Computed values

1. monoclinic Sr3Ga2P4 [C2/c]: r²SCAN+rVV10 net magnetization 0.0 μ_B/atom
2. orthorhombic MgCdCo2O4 [Cmmm]: vdW-DF-cx net magnetization 0.7 μ_B/atom
3. CoCu3Al4 [P4/mmm]: revTPSS net magnetization 0.1 μ_B/atom
4. PaZrSe4 [C2/m]: r²SCAN+rVV10 net magnetization 0.2 μ_B/atom
5. cubic TiFe4Au [F-43m]: r²SCAN net magnetization 1.5 μ_B/atom
6. monoclinic Cs3Ce2ZrS6 [C2/m]: r²SCAN+rVV10 net magnetization 0.0 μ_B/atom
7. Ba2MnTeO6 [Fm-3m]: HSE net magnetization 0.0 μ_B/atom
8. cubic Ba2YRhO6 [Fm-3m]: r²SCAN net magnetization 0.2 μ_B/atom
9. InFeRh4Al2 [P4/mmm]: r²SCAN+rVV10 (remark: not the ground state) net magnetization 0.6 μ_B/atom
10. tetragonal LiFe2B2 [I4/mmm], on the lattice of MgFe2B2: r²SCAN net magnetization 0.0 μ_B/atom
11. monoclinic Cs2Na2NpSe4 [C2/m]: r²SCAN+rVV10 net magnetization 0.3 μ_B/atom
12. trigonal CaCdCoF6 [P-31c]: r²SCAN+U net magnetization 0.0 μ_B/atom
13. rhombohedral Ba2LaRuO6 [R-3]: WC net magnetization 0.3 μ_B/atom
14. trigonal Nb3Ge5 [P31]: r²SCAN net magnetization 0.0 μ_B/atom
15. monoclinic Y3O4 [P21/c]: r²SCAN+rVV10 net magnetization 0.0 μ_B/atom
16. Ti5Co6Al [Immm]: r²SCAN net magnetization 0.4 μ_B/atom